Simulation summary

1. Ga4BiAs3 [Amm2], at 600 K: r2SCAN+rVV10 frequency at which the normalised accumulated lattice thermal conductivity reaches 50% 49 1/cm, frequency at which the normalised accumulated lattice thermal conductivity reaches 90% 112 1/cm
2. Pd<sub>3</sub>Ta<sub>2</sub>S<sub>8</sub> [Pbam, #55], evaluated at temperature T = 600 K: DFT (r2SCAN) frequency at which the normalised accumulated lattice thermal conductivity reaches 50% 48 1/cm, frequency at which the normalised accumulated lattice thermal conductivity reaches 90% 122 1/cm
3. ZrCa<sub>2</sub>Se<sub>4</sub> [Pbam, #55], evaluated at temperature T = 300 K: r2SCAN+rVV10 frequency at which the normalised accumulated lattice thermal conductivity reaches 50% 49 1/cm, frequency at which the normalised accumulated lattice thermal conductivity reaches 90% 149 1/cm
4. FeLa<sub>4</sub>OS<sub>6</sub> [Cm, #8], evaluated at temperature T = 600 K: DFT (r2SCAN) frequency at which the normalised accumulated lattice thermal conductivity reaches 50% 32 1/cm, frequency at which the normalised accumulated lattice thermal conductivity reaches 90% 141 1/cm
5. aluminium selenide (Al<sub>2</sub>Se<sub>3</sub>) [Imm2, #44], evaluated at temperature T = 300 K: r2SCAN+rVV10 frequency at which the normalised accumulated lattice thermal conductivity reaches 50% 56 1/cm, frequency at which the normalised accumulated lattice thermal conductivity reaches 90% 119 1/cm
6. Ti2Ni2AlSb [I-42d], at 600 K: DFT (r2SCAN) frequency at which the normalised accumulated lattice thermal conductivity reaches 50% 70 1/cm, frequency at which the normalised accumulated lattice thermal conductivity reaches 90% 177 1/cm
7. BaGeN<sub>2</sub> [Cmce, #64], evaluated at temperature T = 600 K: DFT (r2SCAN) frequency at which the normalised accumulated lattice thermal conductivity reaches 50% 58 1/cm, frequency at which the normalised accumulated lattice thermal conductivity reaches 90% 607 1/cm
8. C15 Cr<sub>2</sub>Ta, evaluated at temperature T = 300 K: DFT (r2SCAN) frequency at which the normalised accumulated lattice thermal conductivity reaches 50% 67 1/cm, frequency at which the normalised accumulated lattice thermal conductivity reaches 90% 268 1/cm